Simulation summary

r2SCAN+rVV10 run on CH₆BeCl₃P (space group Pc) finished: average Be Bader charge = 1.72 e, average C Bader charge = -0.78 e, average P Bader charge = 2.76 e, average H Bader charge = -0.19 e, average Cl Bader charge = -0.85 e
r²SCAN run on Sc₂MgPd (space group P4/mmm) finished: average Sc Bader charge = 1.33 e, average Mg Bader charge = -0.25 e, average Pd Bader charge = -2.40 e
r²SCAN run on CaGa (space group Pnma) finished: average Ca Bader charge = 1.35 e, average Ga Bader charge = -1.35 e
r2SCAN+rVV10 run on Cs₆Au₃HBr₂ (space group C2/m) finished: average Cs Bader charge = 0.79 e, average Au Bader charge = -0.78 e, average H Bader charge = -0.77 e, average Br Bader charge = -0.83 e
r²SCAN run on Sc4Ni2Ru (space group R-3m) finished: average Sc Bader charge = 1.41 e, average Ni Bader charge = -1.92 e, average Ru Bader charge = -1.81 e
r2SCAN+U run on CuZnRhO₄ (space group Imma) finished: average Cu Bader charge = 1.22 e, average Zn Bader charge = 1.35 e, average Rh Bader charge = 1.59 e, average O Bader charge = -1.04 e
r²SCAN run on EuCo₂Al₉ (space group P6/mmm) finished: average Eu Bader charge = 1.28 e, average Co Bader charge = -5.28 e, average Al Bader charge = 1.03 e
r2SCAN+rVV10 run on CsTl2BrF2 (space group P21/m) finished: average Cs Bader charge = 0.88 e, average Tl Bader charge = 0.73 e, average Br Bader charge = -0.72 e, average F Bader charge = -0.80 e